Crystal & Symmetry & Functional & Result \\
\hline
PtPd$_{3}$Zr$_{4}$ & #6 & r2SCAN & volume 19.0 Å³/atom \\
Cd$_{2}$BeS$_{3}$ & #156 & PBEsol & lowest optical phonon at the zone centre (negative if imaginary) 28.16 cm⁻¹; mean electronic relative permittivity 6.084; long-wavelength refractive index (mean over directions) 2.467 \\